DFT results

Compound & Space group & Theory & Remark & Net magnetic moment [μB per formula unit] \\
\hline
Eu2Sc2CAs2 & P-6m2 & PBEsol & another spin order may be lower & 13.92 \\